Within r²SCAN+U, Sr2GaMoO6 (space group P21/c) is found to have an effective density of states in the valence band at 300 K of 1.8e+20 cm⁻³, a VB1–VB2 splitting in the spin channel of the VBM of 0.00 eV and a magnitude of the VBM offset between spin channels of 1.58 eV. Ba2CmWO6 (space group C2/m) was studied in hybrid DFT (HSE06), where its largest site-projected moment magnitude in the curium atomic spheres equals 6.34 Bohr magnetons and its highest W on-site moment magnitude within atom-centered spheres equals 0.41 Bohr magnetons. NbOI3 (space group C2) was studied in r²SCAN+rVV10, where its average Bader charge of Nb equals 2.18 e, its average Bader charge of O equals -1.10 e and its average Bader charge of I equals -0.36 e. Hf2MoAl (space group P4/mmm) was studied in DFT (r2SCAN), where its volumetric mass density equals 10.72 g/cm³, its formation energy ΔEcp relative to the most competing phases equals -1 meV/atom, its cohesive energy equals 5.81 eV atom⁻¹ and its N(EF) equals 0.51 per eV per atom. Within DFT (r2SCAN), RaSrSe2 (space group R-3m) is found to have a lowest ω_opt(Γ) (< 0 if imaginary) of 71.25 cm-1. Within DFT (r2SCAN), Sr2PdAu2 (space group C2/m) is found to have a ρλ along the worst axis of 37.8 ×10⁻¹⁶ Ω m². Within PBE0, RbK2Cu3P2 (space group R-3m) is found to have a calculated band gap of 2.84 eV. Within DFT (PBEsol), ZnCdGeSe4 (space group I-4) is found to have an electron band mass of 0.16 m0. Within PBEsol+DMFT, FeRhNi2(1 0 0) surface (space group I4/mmm) (5.3 Å thin film) is found to have a max. long-lived d moment (PM state) of 2.832 Bohr magnetons and a largest unscreened (instantaneous) d-shell local moment of 2.957 Bohr magnetons. 24R-SiC was studied in DFT (r2SCAN), where its mean atoms-in-molecules (AIM) basin volume for Si equals 4.3 Å³ and its mean atoms-in-molecules (AIM) basin volume for C equals 16.4 Å³. Within DFT (r2SCAN), Sr3In2F12 (space group P4/mbm) is found to have a modulus of rigidity of 22.8 GPa, a modulus of elasticity in tension of 62.0 GPa, a Poisson's ratio of 0.36, a volumetric mass density of 5.27 g/cm³, a bulk modulus −V(∂P/∂V) of 73.5 GPa and a universal elastic anisotropy index of 2.0. Within r²SCAN+U, BaCr2O4 (space group Pmmn) is found to have a Ba rms displacement from equilibrium along a, ⟨u_a²⟩^(1/2), at 298 K of 0.099 Å, an rms displacement u_rms of Ba along [010] at T = 298 K of 0.070 Å, an rms displacement of Ba along c at 298 K of 0.091 Å, a Cr rms displacement from equilibrium along a, ⟨u_a²⟩^(1/2), at 298 K of 0.060 Å, an rms displacement u_rms of Cr along [010] at T = 298 K of 0.066 Å and an rms displacement of Cr along c at 298 K of 0.056 Å. Ge2V2O7 (space group C2/c) (at T = 600 K) was studied in r²SCAN+U, where its lattice thermal conductivity along the a axis equals 2.6 W/m·K, its κ_lat (b axis) equals 3.0 W/m·K and its κL,c equals 3.0 W/m·K. Within DFT (r2SCAN), MgAg2Au9 (space group P4/mmm) is found to have a silver 4d occupation number per atom of 9.9, an occupied Ag 4d band center relative to the Fermi level of -4.57 eV, a gold 5d occupation number per atom of 9.8 and an occupied Au 5d band center relative to the Fermi level of -4.51 eV. LaPd6Bi (space group P4/mmm) was studied in DFT (r2SCAN), where its dNN(Pd–Bi) equals 2.89 Å, its Pd–Pd nearest-neighbor distance equals 2.89 Å and its dNN(La–Pd) equals 2.95 Å. Within DFT (r2SCAN), Ra2AmF8 (space group C2/m) is found to have a dNN(Am–F) of 2.13 Å, a F–F nearest-neighbor distance of 2.44 Å and a dNN(Ra–F) of 2.70 Å. Mn2(AsO4)(OH) (space group Pnnm) (at T = 300 K) was studied in r²SCAN+U, where its cubic anharmonic force as a percentage of the harmonic force at classical thermal displacements equals 17. Interstitial Li (Li_i) diffusion in SiO2 (α-quartz, q = +1) was studied in CCSD(T) embedded in RPA+ (remark: this method missed its lab check), where its energy barrier to migration along [0 0 1] equals 0.15 eV. Within r²SCAN+rVV10, InS (space group P63/mmc) (at T = 600 K) is found to have an upper cut-off frequency enclosing 50% of the integrated spectral thermal conductivity κ(ω) of 47 cm-1 and an upper cut-off frequency enclosing 90% of the integrated spectral thermal conductivity κ(ω) of 89 cm-1. Within r²SCAN shifted to the HSE06 gap, PbCeV2O8 (space group I-4m2) is found to have a calculated blueshift of the absorption onset from the bandgap of 0.17 eV, an E_onset (direct absorption, α = 10/μm) of 2.07 eV, a direct optical absorption coefficient α at λ = 589 nm of 11 per μm and a limiting efficiency of a 0.5-micrometre-thick solar cell based on the direct absorption spectrum of 23.1 %. BaGeV2O8 (space group P-3) (at T = 300 K) was studied in DFT (r2SCAN), where its lattice thermal conductivity along the a axis equals 2.8 W/m·K, its κ_lat (b axis) equals 2.8 W/m·K and its κL,c equals 1.8 W/m·K. LiAgMnCl6 (space group P-31c) was studied in r²SCAN+U shifted to the HSE06 gap, where its calculated blueshift of the absorption onset from the bandgap equals 0.06 eV, its E_onset (direct absorption, α = 10/μm) equals 1.12 eV, its direct optical absorption coefficient α at λ = 589 nm equals 19 per μm and its limiting efficiency of a 0.5-micrometre-thick solar cell based on the direct absorption spectrum equals 28.8 %. Within hybrid DFT (HSE06), Sr2TeBrCl (space group C2/m) is found to have a calculated band gap of 3.72 eV. Within r²SCAN with HSE06 band edges, Ca-site vanadium in orthorhombic Ca2Ge (4c (0.15, 0.25, 0.58)) is found to have an unpaired-spin count for q = +1 of 2, an unpaired-spin count for q = 0 of 3 and an unpaired-spin count for q = -1 of 4.